Calculated properties

| Crystal | Space group | Theory | Result |
|---|---|---|---|
| BaY2O4 | Pnma | r2SCAN | bulk over shear modulus 1.96; longitudinal sound speed 6.02 km/s; transverse sound speed 3.32 km/s; mean sound speed 3.70 km/s; Debye temperature 441 K; minimum lattice thermal conductivity 1.1 W/(m K) |
| Co$_{2}$VF$_{6}$ | P4$_{2}$/mnm, tetragonal | r2SCAN+U | density 4.37 g/cm³; energy above competing phases 24 meV/atom |